r2SCAN+rVV10 gives melt-quenched amorphous SbS (atomic ratio Sb:S = 33:67) (remark: a learned potential made the glass; its conductivities tend to be high) a Cahill-Pohl minimum thermal conductivity at 300 K of 0.33 W/(m K), a Cahill-Pohl minimum thermal conductivity at high temperature of 0.34 W/(m K), a longitudinal speed of sound of 2.62 km/s and a transverse speed of sound of 1.43 km/s.
r2SCAN+rVV10 gives melt-quenched amorphous SiBN:H (36 at.% Si, 21 at.% B, 16 at.% N and 27 at.% H, 2.011 g/cc) (remark: a learned potential made the glass) a Cahill-Pohl minimum thermal conductivity at 300 K of 1.3 W/(m K), a Cahill-Pohl minimum thermal conductivity at high temperature of 1.6 W/(m K), a longitudinal speed of sound of 7.37 km/s and a transverse speed of sound of 4.21 km/s.
r2SCAN+rVV10 predicts that melt-quenched amorphous Sn–In–Ga–Si–O (10.6 at.% Sn, 10.3 at.% In, 9.5 at.% Ga, 6.2 at.% Si and 63.4 at.% O) (remark: a learned potential made the glass) has a Cahill-Pohl minimum thermal conductivity at 300 K of 0.92 W/(m K), a Cahill-Pohl minimum thermal conductivity at high temperature of 1.0 W/(m K), a longitudinal speed of sound of 4.95 km/s and a transverse speed of sound of 2.58 km/s.
r2SCAN+rVV10 predicts that melt-quenched amorphous Hf–Lu–Al–O–N (20.8 at.% Hf, 15.8 at.% Lu, 5 at.% Al, 29.2 at.% O and 29.2 at.% N) (remark: a learned potential made the glass) has a Cahill-Pohl minimum thermal conductivity at 300 K of 0.84 W/(m K), a Cahill-Pohl minimum thermal conductivity at high temperature of 0.92 W/(m K), a longitudinal speed of sound of 4.62 km/s and a transverse speed of sound of 2.39 km/s.
r2SCAN+rVV10 predicts that melt-quenched amorphous Si–Mg–Y–O (19.1 at.% Si, 10.3 at.% Mg, 8.8 at.% Y and 61.8 at.% O) (remark: a learned potential made the glass) has a Cahill-Pohl minimum thermal conductivity at 300 K of 1.1 W/(m K), a Cahill-Pohl minimum thermal conductivity at high temperature of 1.4 W/(m K), a longitudinal speed of sound of 6.31 km/s and a transverse speed of sound of 3.39 km/s.
r2SCAN+rVV10 gives melt-quenched amorphous Al–Hf–Zr–O (12.4 at.% Al, 12.4 at.% Hf, 10.6 at.% Zr and 64.6 at.% O) (remark: a learned potential made the glass) a Cahill-Pohl minimum thermal conductivity at 300 K of 1.1 W/(m K), a Cahill-Pohl minimum thermal conductivity at high temperature of 1.2 W/(m K), a longitudinal speed of sound of 5.59 km/s and a transverse speed of sound of 3.00 km/s.
r2SCAN+rVV10 predicts that melt-quenched amorphous La–Bi–Hf–O (19.6 at.% La, 15.3 at.% Bi, 4.3 at.% Hf and 60.9 at.% O) (remark: a learned potential made the glass) has a Cahill-Pohl minimum thermal conductivity at 300 K of 0.56 W/(m K), a Cahill-Pohl minimum thermal conductivity at high temperature of 0.58 W/(m K), a longitudinal speed of sound of 3.39 km/s and a transverse speed of sound of 1.77 km/s.
r2SCAN+rVV10 gives melt-quenched amorphous SbTe3 (remark: a learned potential made the glass; its conductivities tend to be high) a Cahill-Pohl minimum thermal conductivity at 300 K of 0.23 W/(m K), a Cahill-Pohl minimum thermal conductivity at high temperature of 0.23 W/(m K), a longitudinal speed of sound of 2.22 km/s and a transverse speed of sound of 1.16 km/s.
r2SCAN+rVV10 predicts that melt-quenched amorphous Ti–La–Al–Nb–O (16.3 at.% Ti, 6.9 at.% La, 6.2 at.% Al, 5.2 at.% Nb and 65.3 at.% O) (remark: a learned potential made the glass) has a Cahill-Pohl minimum thermal conductivity at 300 K of 1.0 W/(m K), a Cahill-Pohl minimum thermal conductivity at high temperature of 1.2 W/(m K), a longitudinal speed of sound of 5.65 km/s and a transverse speed of sound of 2.95 km/s.
r2SCAN+rVV10 predicts that melt-quenched amorphous Zn–Ge–W–O (23.1 at.% Zn, 7.7 at.% Ge, 7.7 at.% W and 61.5 at.% O) (remark: a learned potential made the glass) has a Cahill-Pohl minimum thermal conductivity at 300 K of 0.77 W/(m K), a Cahill-Pohl minimum thermal conductivity at high temperature of 0.83 W/(m K), a longitudinal speed of sound of 4.02 km/s and a transverse speed of sound of 2.12 km/s.
r2SCAN+rVV10 gives melt-quenched amorphous GeTeSe (atomic ratio Ge:Te:Se = 25:15:60) (remark: a learned potential made the glass; its conductivities tend to be high) a Cahill-Pohl minimum thermal conductivity at 300 K of 0.24 W/(m K), a Cahill-Pohl minimum thermal conductivity at high temperature of 0.24 W/(m K), a longitudinal speed of sound of 2.08 km/s and a transverse speed of sound of 1.14 km/s.
r2SCAN+rVV10 predicts that melt-quenched amorphous In–Si–O (31.7 at.% In, 6.9 at.% Si and 61.4 at.% O) (remark: a learned potential made the glass) has a Cahill-Pohl minimum thermal conductivity at 300 K of 0.87 W/(m K), a Cahill-Pohl minimum thermal conductivity at high temperature of 0.97 W/(m K), a longitudinal speed of sound of 4.92 km/s and a transverse speed of sound of 2.38 km/s.